Calculated properties

Within rev-vdW-DF2+U, C10H22MnN4O16P4 [P-1] (at 2.5 GPa) is found to have a magnetization M of 0.1 μB per atom.
Tl2O3 [Ia-3] was studied in r²SCAN, where its magnetization M equals 0.0 μB per atom.
Within r²SCAN, F5OTi2 [I4/mmm] is found to have a magnetization M of 0.1 μB per atom.
Within HSE, O5RuSr2 [P2_1/c] is found to have a magnetization M of 0.0 μB per atom.
O2SnV [Pc] was studied in r2SCAN+U+rVV10 (remark: the magnetic order is undecided), where its magnetization M equals 0.1 μB per atom.
Ba3LiO9Tc2 [P-3m1] was studied in r²SCAN, where its magnetization M equals 0.0 μB per atom.
Mg4NiO5 [C2/m] was studied in HSE, where its magnetization M equals 0.2 μB per atom.
CaAu5Zn [I-4m2] was studied in r²SCAN, where its magnetization M equals 0.0 μB per atom.
Ag2Pd5Pt2 [P-1] was studied in r²SCAN, where its magnetization M equals 0.2 μB per atom.
4H-silver [P6_3/mmc] was studied in r²SCAN, where its magnetization M equals 0.0 μB per atom.
Ca3FeNb2O9 [P-3m1] (at 6 GPa) was studied in MS-B86bl (remark: doubtful: the run may have ended in a false, metastable or unconverged electronic or spin state), where its magnetization M equals 0.2 μB per atom.
Within r2SCAN+rVV10, Zn3Te2S [P3m1] is found to have a magnetization M of 0.0 μB per atom.
AgAl2Y [Cmcm] was studied in r²SCAN, where its magnetization M equals 0.0 μB per atom.
NaAgAl2(CO3)2(OH)4 [C2/m] was studied in r²SCAN, where its magnetization M equals 0.0 μB per atom.
Within mTASK, FeGe2MnZr [I-4m2] (P = 6 GPa) is found to have a magnetization M of 1.1 μB per atom.
ordered Zr0.5Ti0.5Mn [P4/mmm] was studied in r²SCAN, where its magnetization M equals 1.0 μB per atom.
Within r²SCAN, O13P3Sr5 [P6_3/m] is found to have a magnetization M of 0.0 μB per atom.
Hf2N3Sc [P-3m1] was studied in r2SCAN+rVV10, where its magnetization M equals 0.0 μB per atom.
Within r2SCAN+U, NiO5Ti2 [Cmcm] is found to have a magnetization M of 0.0 μB per atom.
V3Co [Fm-3m] was studied in r²SCAN, where its magnetization M equals 0.2 μB per atom.
Within r²SCAN, N7Sc4Ti3 [R-3] is found to have a magnetization M of 0.0 μB per atom.
Within r2SCAN+rVV10, FeGeSr [P4/nmm] is found to have a magnetization M of 0.0 μB per atom.
C8H4Cu3IN8 [C2/m] was studied in r2SCAN+rVV10, where its magnetization M equals 0.0 μB per atom.
Within r2SCAN+U, LaO6Sr2W [C2/m] is found to have a magnetization M of 0.0 μB per atom.
the (110) Au2CuTi surface [P4/mmm] (film thickness 4.2 Å) was studied in BEEF-vdW (remark: doubtful), where its magnetization M equals 0.3 μB per atom.
Within r²SCAN, CoCu2Ni2 [P-3m1] is found to have a magnetization M of 0.6 μB per atom.
AlAs2Ga2LiTe2 [Pmc2_1] was studied in r2SCAN+rVV10, where its magnetization M equals 0.0 μB per atom.
Within r²SCAN, Ni3OPd [Pm-3m] is found to have a magnetization M of 0.4 μB per atom.
Within HSE, CoPt2Pd2 [I4mm] (on the lattice of CoPt2Ni2) is found to have a magnetization M of 0.7 μB per atom.
Within r2SCAN+D3, hexagonal niobium disilicide is found to have a magnetization M of 0.0 μB per atom.
Within r²SCAN, In5NiPd6 [Immm] is found to have a magnetization M of 0.0 μB per atom.
Within r²SCAN, the (100) FeIrSi2Y surface [I-4m2] (film thickness 6.0 Å) is found to have a magnetization M of 0.5 μB per atom.